{"compound": "NdOPZn", "space_group": "R-3m", "method": "r2SCAN", "mean Nd on-site force constant [N/m]": 187, "mean Zn on-site force constant [N/m]": 90, "mean P on-site force constant [N/m]": 147, "mean O on-site force constant [N/m]": 142}
{"compound": "KCo5Se8", "space_group": "C2/m", "method": "r2SCAN", "E above hull [meV atom⁻¹]": 21, "energy of cohesion [eV per atom]": 3.63, "crystallographic density Dx [g/cm^3]": 6.09}
{"compound": "NaSe4Ti", "space_group": "P21/c", "system": "+1% (010) biaxial strain", "method": "r2SCAN", "strain energy [meV atom⁻¹]": 0.845, "mean in-plane stress (negative in compression) [GPa]": 0.545}
{"compound": "Ir2Ti3V", "space_group": "P-3m1", "method": "r2SCAN", "volume scaling exponent of the magnetic moment": 3.02, "bulk modulus −V(∂P/∂V) [GPa]": 208}
{"compound": "NbO6V2", "space_group": "P42/mnm", "method": "r2SCAN", "energy of the lowest non-altermagnetic order relative to the lowest altermagnetic order [meV per magnetic atom]": -19.5}
{"compound": "Co2Ni13", "space_group": "P-1", "method": "r2SCAN", "stiffness coefficient c45 [GPa]": 39.8, "stiffness coefficient c46 [GPa]": -2.5, "stiffness coefficient c56 [GPa]": 0.2}
{"compound": "H2K2S", "space_group": "C2/c", "method": "PBEsol", "cell volume per atom [Å3/atom]": 19.6}
{"compound": "Ba2Pt4ZnAs3", "space_group": "P-4m2", "method": "r2SCAN", "unsigned quadrupole coupling constant (QCC) of Zn [MHz]": 10.2, "highest nuclear quadrupole resonance frequency of zinc [MHz]": 3.06}
{"compound": "LaCuOSe (lanthanum copper oxyselenide)", "space_group": "P4/nmm", "system": "magnesium dopant on a copper site, at the chemical potential limit most favorable to the defect", "method": "r2SCAN with HSE06 band edges", "remark": "further charges may be stable", "energy of formation for net charge +1 with the electron chemical potential at the VBM [eV]": 0.46, "energy of formation for net charge -1 with the electron chemical potential at the VBM [eV]": 4.92}
{"compound": "MoS2 (molybdenum disulfide)", "space_group": "P-6m2", "system": "CB electrons", "method": "HSE06+SOC", "thermopower S with 1e+18 carriers/cm³ at 300 K [uV/K]": -566, "thermopower S with 1e+19 carriers/cm³ at 300 K [uV/K]": -369, "thermopower S with 1e+20 carriers/cm³ at 300 K [uV/K]": -186, "thermopower S with 1e+21 carriers/cm³ at 300 K [uV/K]": -64}
{"compound": "La2SnZn7", "space_group": "P-4m2", "method": "r2SCAN", "spectral extent of optical hyperbolicity [eV]": 0.00, "absorptive part ε2 of the interband dielectric function averaged from 800 to 2500 nm": 32}
{"compound": "Fe(SO4)F (iron fluorosulfate)", "space_group": "C2/c", "method": "r2SCAN+U", "stiffness coefficient c44 [GPa]": 30.2, "stiffness coefficient c55 [GPa]": 78.7, "stiffness coefficient c66 [GPa]": 46.1, "stiffness coefficient c15 [GPa]": -42.9, "stiffness coefficient c25 [GPa]": 4.5, "stiffness coefficient c35 [GPa]": 11.1}